First-principles data

| compound | space group | method | rms Fermi velocity [10⁵ m/s] | plasma energy along the a direction [eV] | ωp (E ∥ b) [eV] | Drude plasma frequency for E ∥ c [eV] |
|---|---|---|---|---|---|---|
| hexagonal Hf₄C₃Sb | P6₃/mmc | r²SCAN | 7.05 | 4.90 | 4.90 | 2.75 |
| orthorhombic CaPdIn₄ | Cmcm | r²SCAN | 8.93 | 6.03 | 4.43 | 5.14 |